Within r2SCAN, tetragonal Hf₅Ru₄Cu (No. 123) is found to have an ωp of 3.81 eV, a square root of the mean-square Fermi velocity of 5.27 ×10⁵ m/s, a ρλ of 19.5 ×10⁻¹⁶ Ω m², a smallest principal plasma frequency of 2.96 eV, a max. plasma freq. of 4.18 eV and a ρλ along the most favorable axis of 16.3 ×10⁻¹⁶ Ω m². Within r2SCAN, tetragonal Sr₂MgAg₃Sn₄ (No. 115) is found to have an ωp of 4.24 eV, a square root of the mean-square Fermi velocity of 6.78 ×10⁵ m/s, a ρλ of 19.6 ×10⁻¹⁶ Ω m², a smallest principal plasma frequency of 2.88 eV, a max. plasma freq. of 4.78 eV and a ρλ along the most favorable axis of 16.0 ×10⁻¹⁶ Ω m².